Calculated properties

the silver gallium chromium sulfide AgGaCr4S8 (F-43m, cubic) was studied in DFT-r2SCAN, where its vibrational entropy (50 K) equals 24 J/(mol K), its vibrational entropy (100 K) equals 91 J/(mol K), its vibrational entropy (200 K) equals 238 J/(mol K), its vibrational entropy (298 K) equals 353 J/(mol K), its vibrational entropy (600 K) equals 581 J/(mol K) and its vibrational entropy (1000 K) equals 756 J/(mol K).
intermetallic Y8IrPd2 (C2/m, monoclinic) was studied in DFT-r2SCAN, where its energy above hull equals 54 meV/atom, its cohesive energy equals 4.90 eV/atom, its states at Fermi level equals 0.88 per eV per atom, its unenhanced Sommerfeld coefficient equals 22.8 mJ/(mol K²), its density equals 6.43 g/cm³ and its formation energy with spin-orbit coupling equals -0.509 eV/atom.